MnFe₁₁Co₄Pd₂Ni₂ [I4mm, #107] was studied in r2SCAN meta-GGA, where its V/N equals 12.1 Å3/atom. A statistically disordered mixed crystal of CuAl₀.₁₂₅Ga₀.₈₇₅S₂ [I4̄2d, #122] was studied in HSE06 hybrid DFT, where its computed E_g (with SOC) equals 2.24 eV and its computed bowing parameter b of the energy gap equals 0.27 eV. Within r2SCAN meta-GGA, SrPuIrO₆ [P3̄1c, #163] is found to have a nearest-neighbour Ir–O distance of 1.97 Å, a nearest-neighbour Pu–O distance of 2.14 Å and a nearest-neighbour Sr–O distance of 2.53 Å. Within r2SCAN meta-GGA, tetragonal Tm₂Ge₂O₇ is found to have a n(Tm 5d) per atom summed over filled states of 1.1, an occupied Tm 5d band centre relative to the VBM of -2.41 eV, a n(Ge 4s) per atom summed over filled states of 0.5, an occupied Ge 4s band centre relative to the VBM of -6.60 eV, a n(Ge 4p) per atom summed over filled states of 1.0 and an occupied Ge 4p band centre relative to the VBM of -3.53 eV. Within r2SCAN meta-GGA, Ba₂Ag₄AuGa₃ [P4̄m2, #115] is found to have a DOS(E_F) of 0.56 per eV per atom. Within HSE06 with spin–orbit coupling, n-type carriers in BaZrN₂ [P4/nmm, #129] is found to have a thermoelectric power (TEP) at room temperature with doping of 1e+18 per cubic centimetre of -458 μV/K, a thermoelectric power (TEP) at room temperature with doping of 1e+19 per cubic centimetre of -260 μV/K and a thermoelectric power (TEP) at room temperature with doping of 1e+20 per cubic centimetre of -75 μV/K. Hf₃NiIr₂GaAl₂ [Amm2, #38] was studied in r2SCAN meta-GGA, where its color coordinate L* equals 75, its a* equals 4, its CIELAB b* equals -1 and its C* value in CIELAB color space equals 4. ScAl₂CON [R3̄m, #166] was studied in r2SCAN meta-GGA, where its scandium phonon band centre equals 268 cm^-1, its aluminum phonon band centre equals 405 cm^-1, its carbon phonon band centre equals 599 cm^-1, its oxygen phonon band centre equals 462 cm^-1 and its nitrogen phonon band centre equals 589 cm^-1. Within HSE06 hybrid DFT, Cu₂Au₂In₅Sn₃ [Fmm2, #42] is found to have a computed band gap of 0.00 eV. Within r2SCAN+rVV10 with HSE06 band edges, F-43m ZnS(110) on I-4 ZnAl2Se4(100) is found to have a VBO (ZnS relative to ZnAl₂Se₄) of -0.108 eV and a CBO (ZnS relative to ZnAl₂Se₄) of 0.0674 eV. Cu₄SnBi [F4̄3m, #216] was studied in PET-MAD-S 1.6 (machine-learned potential), where its lowest zone-centre optic mode frequency (negative when imaginary) equals 60.84 cm^-1. Within r2SCAN meta-GGA, Sc2AuZnSi2 [P-6m2] is found to have an incompressibility of 102 GPa. Within r2SCAN with HSE06 band edges, Pb incorporated on the Bi sublattice in alpha-Bi₂Ti₄O₁₁ is found to have a ZPL energy for electron capture by the 0 charge state of 2.81 eV, a lattice relaxation energy for electron capture by the 0 charge state of 0.66 eV, a mean energy of the phonons coupled to electron capture by a center of charge 0 of 58 meV, a classical barrier height E_b for radiationless electron capture at defect charge 0 of 1.77 eV, an emission peak energy for radiative electron capture in charge state 0 of 2.16 eV and a free-to-bound emission linewidth at room temperature (electron capture in charge state 0) of 0.51 eV. Within r2SCAN+rVV10 with HSE06 band edges, SrNb₂O₆(101) (P2₁/c) with an InN(101̄0) (P6₃mc) overlayer is found to have a VBO (InN relative to SrNb₂O₆) of 2.29 eV and a CBO (InN relative to SrNb₂O₆) of -1.53 eV. the Ra₂AuO₃(001) surface [Immm, #71] (20.1 Å thick layer) was studied in PET-MAD-S 1.6 (machine-learned potential), where its surface energy γ equals 0.42 J/m². W2Mo2Ge3Si5 [P4mm] was studied in WC, where its density of electronic states g(E) within roughly 0.4 eV on either side of the Fermi level equals 0.171 states/eV per atom. The (010) surface of AgHgSI [P212121] (3.8 Å film) was studied in DFT (PBEsol), where its surface ionization potential (IP) equals 5.51 eV. Within r2SCAN+rVV10, HfZr₂N₄ [Pnma, #62] is found to have a V/N of 12.2 Å3/atom. Within r2SCAN meta-GGA, FePt [Pmma, #51] is found to have a V_zz(Fe) of -3.74 ×10²¹ V/m² and an EFG asymmetry (Fe) of 0.39. Within r2SCAN meta-GGA, the NbRu₃(100) surface [I4/mmm, #139] (5.8 Å thick layer) is found to have a density of electronic states g(E) within roughly 0.2 eV on either side of the Fermi level of 1.295 states/eV per atom. Within r2SCAN+rVV10, La₃CuN [P4/mbm, #127] is found to have a DOS(E_F) of 0.70 per eV per atom. Hf₃W₂ [R3̄m, #166] (fixed Ta₃W₂ cell) was studied in r2SCAN meta-GGA, where its lowest zone-centre optic mode frequency (negative when imaginary) equals 108.6 cm^-1. Within r2SCAN meta-GGA, jadarite (NaLiHSiB₃O₈) is found to have an E_form of -2.51 eV per atom. GdCu₃Al₄O₁₂ [Im3̄, #204] was studied in r2SCAN+U, where its V/N equals 9.1 Å3/atom. Within r2SCAN meta-GGA, LuMgCrS4 [Imma] is found to have an incompressibility of 75 GPa. Ti₅Co₆Pd [Cmmm, #65] was studied in r2SCAN meta-GGA, where its V/N equals 13.1 Å3/atom. Within r2SCAN meta-GGA, Ca₂PbNpO₆ [R3, #146] is found to have a magnitude of the Np spin magnetic moment with spin-orbit coupling of 0.96 μ_B. Within r2SCAN meta-GGA, open-framework Si (Si24) [Cmcm] is found to have an effective mass of electrons of 0.32 m₀. When Si (phase not stated) is measured, the electron mass is 0.19 m_e (light electrons (smaller of two masses)). Ta2Cr3Co [R-3m] was studied in r2SCAN meta-GGA, where its T_CW equals 516 K. Ca₃Cu₂Zn₂P₄ [P3̄m1, #164] was studied in HSE06 hybrid DFT, where its lowest zone-centre optic mode frequency (negative when imaginary) equals 65.46 cm^-1. InAsSSe3 [P1] was studied in PET-MAD-S 1.6 (machine-learned potential), where its lowest zone-centre optic mode frequency (negative when imaginary) equals 46.57 cm^-1. Within r2SCAN meta-GGA, MgZr₂Co₂ [P4/mbm, #127] (remark: With all its spins parallel, the crystal lies 36 meV per spin above this order in r2SCAN, which is far more than in the model. So its spins don't follow the model, and none of these values can be relied on) is found to have an antiferromagnetic ordering temperature of 309 K, a mean-field transition temperature T_MF of 393 K, a T_CW of 348 K, a spin-wave bandwidth of 222 meV, a maximum magnon velocity v_max of 22 km/s and a smallest spin wave velocity of 14 km/s.